Computed values

Phosphorus at the tungsten position in 2H-WSe2 was studied in r²SCAN+rVV10 with HSE06 band edges (remark: further charges may be stable), where its number of unpaired spins in charge state 0 equals 1 and its number of unpaired spins in charge state -1 equals 0.00.

O on N's site in C17H16N2 in P-1 (site 2i at 0.17 0.87 0.19) was studied in r²SCAN+rVV10 with HSE06 band edges, where its number of unpaired spins in charge state +1 equals 0.00, its number of unpaired spins in charge state 0 equals 1 and its number of unpaired spins in charge state -1 equals 0.00.

Nickel at the strontium position in beta-SrCN2 was studied in r²SCAN with HSE06 band edges, where its number of unpaired spins in charge state +1 equals 1, its number of unpaired spins in charge state 0 equals 2, its number of unpaired spins in charge state -1 equals 1 and its number of unpaired spins in charge state -2 equals 0.00.

Within r²SCAN+rVV10 with HSE06 band edges, interstitial bromine in AlCuBr4 in P-42c, #112 is found to have a number of unpaired spins in charge state 0 of 1 and a number of unpaired spins in charge state -1 of 0.00.

Within r²SCAN with HSE06 band edges, bismuth on the strontium site in SrBi6O20P4 in P-1, #2 is found to have a number of unpaired spins in charge state +1 of 0.00, a number of unpaired spins in charge state 0 of 1 and a number of unpaired spins in charge state -1 of 0.00.

Within r²SCAN+rVV10 with HSE06 band edges, phosphorus at the sulfur position in SiS2 in P21/c, #14 (site multiplicity 4, Wyckoff letter e, coordinates 0.25 0.14 0.49) is found to have a number of unpaired spins in charge state +1 of 0.00, a number of unpaired spins in charge state 0 of 1 and a number of unpaired spins in charge state -1 of 0.00.

Within r²SCAN with HSE06 band edges, antimony at the germanium position in Ca2Ge3O8 in C2/m, #12 (site multiplicity 4, Wyckoff letter h, frac. coords 0 0.26 0.5) is found to have a number of unpaired spins in charge state +1 of 0.00, a number of unpaired spins in charge state 0 of 1 and a number of unpaired spins in charge state -1 of 0.00.

Interstitial oxygen in beta-Mo2NdRbO8 was studied in r²SCAN with HSE06 band edges, where its number of unpaired spins in charge state +2 equals 2, its number of unpaired spins in charge state +1 equals 1, its number of unpaired spins in charge state 0 equals 0.00 and its number of unpaired spins in charge state -2 equals 0.00.

Within r²SCAN+rVV10 with HSE06 band edges, nickel at the magnesium position in Be2MgTe3 in Cc, #9 is found to have a number of unpaired spins in charge state 0 of 2 and a number of unpaired spins in charge state -1 of 1.

Li on Mg's site in Mg3HgSe4 in P-43m was studied in r²SCAN+rVV10 with HSE06 band edges, where its number of unpaired spins in charge state +1 equals 0.00, its number of unpaired spins in charge state 0 equals 1 and its number of unpaired spins in charge state -1 equals 0.00.

Within r²SCAN with HSE06 band edges, interstitial boron in Na3BP2 in P21/c, #14 (remark: further charges may be stable) is found to have a number of unpaired spins in charge state +3 of 0.00, a number of unpaired spins in charge state +1 of 0.00, a number of unpaired spins in charge state 0 of 1, a number of unpaired spins in charge state -1 of 0.00 and a number of unpaired spins in charge state -2 of 1.

Within r²SCAN with HSE06 band edges, fluorine on the tellurium site in Sr2TeF2 in I4/mmm, #139 is found to have a number of unpaired spins in charge state +1 of 0.00, a number of unpaired spins in charge state 0 of 1 and a number of unpaired spins in charge state -1 of 0.00.

Sulfur on the cadmium site in ordered Cd0.5Zn0.5S in Pmc21, #26 was studied in r²SCAN with HSE06 band edges (remark: further charges may be stable), where its number of unpaired spins in charge state +2 equals 0.00, its number of unpaired spins in charge state +1 equals 1, its number of unpaired spins in charge state 0 equals 0.00 and its number of unpaired spins in charge state -2 equals 0.00.

Co on Ga's site in AgGaS2 in Pna21 was studied in r²SCAN with HSE06 band edges, where its number of unpaired spins in charge state +1 equals 5, its number of unpaired spins in charge state 0 equals 4 and its number of unpaired spins in charge state -1 equals 3.

Within r²SCAN+rVV10 with HSE06 band edges, Zn vacancy in MgZnTe2 in I-42d (remark: further charges may be stable) is found to have a number of unpaired spins in charge state -1 of 1 and a number of unpaired spins in charge state -2 of 0.00.

Interstitial sulfur in ordered MgSe0.8S0.2 in Immm, #71 was studied in r²SCAN with HSE06 band edges, where its number of unpaired spins in charge state +1 equals 1 and its number of unpaired spins in charge state 0 equals 0.00.